{"compound": "Pa2FePt3Si4", "space_group": "P-4m2", "method": "r²SCAN", "mean atomic volume [A^3/atom]": 16.8}
{"compound": "BCrMg2O5", "space_group": "Pbam", "method": "r²SCAN+U", "highest spin moment in any atom-centred sphere [μB]": 2.41, "min E(other magnetic orders) − min E(altermagnetic orders) [meV per magnetic atom]": -0.7}
{"compound": "Sr3Ti2ZrO9 (strontium titanium zirconium oxide)", "space_group": "P-3m1", "method": "r²SCAN", "mean atomic volume [A^3/atom]": 12.7}
{"compound": "film of CuAl(001) (C2/m) on SrZrO3(110) (Pm-3m)", "method": "r²SCAN+rVV10", "minimum distance across the interface d_min [angstrom]": 1.80, "potential step due to the interface dipole [eV]": 1.15}